- SnC5Si2 in I-4: PET-OMAD-S (machine-learned potential) bulk modulus 221 GPa
- Pd2AgZn in P4/mmm: HSE06 bulk modulus 130 GPa
- Hf2Ta2N3 in I4/mmm: PBEsol bulk modulus 281 GPa
- GdFe4Ga8 in I4/mmm: r²SCAN bulk modulus 99 GPa
- Mn7S3Te4 in Imm2: MACE-MPA-0 (machine-learned potential) (remark: not the ground state) bulk modulus 35 GPa
- MgHfPd2Sb2 in I-42d: r²SCAN bulk modulus 109 GPa
- Ge6H12N3OP in R3m: rVV10 bulk modulus 13 GPa
- TiNb3Co2Si4 in C2: r²SCAN bulk modulus 211 GPa
- PrNiGa2 in Cmmm: r²SCAN bulk modulus 96 GPa
- C12H18NiO4 in P-1: r²SCAN+rVV10 bulk modulus 13 GPa
- VCr3SeS5 in P1: MACE-MPA-0 (machine-learned potential) (remark: not the ground state) bulk modulus 64 GPa
- RbNbB2O6 in Pmn21: r²SCAN bulk modulus 49 GPa
- Sc2Ti2O7 in C2/m: PBEsol bulk modulus 142 GPa
- WMoIrB2 in Imm2: r²SCAN+rVV10 bulk modulus 348 GPa
- Mn3Nb6O11 in P-3m1: r²SCAN+U bulk modulus 195 GPa
- BaCo(SeO3)2 in C2/c: r²SCAN+U bulk modulus 44 GPa